Cs₆BaF₈ (space group #225) | HSE06 hybrid DFT | calculated least direct gap 7.05 eV | calculated band gap with spin-orbit coupling 7.02 eV
CsAg₂IrCl₈ (space group #2) | HSE06 hybrid DFT | calculated least direct gap 0.19 eV
Mg3P2 (space group Ia-3) | HSE06 hybrid DFT | calculated least direct gap 2.24 eV [expt.: band gap = 1.6 eV (approximate value)]
Rb₃La(PO₄)₂ (space group #164) | HSE06 hybrid DFT | calculated least direct gap 6.33 eV | calculated band gap with spin-orbit coupling 6.29 eV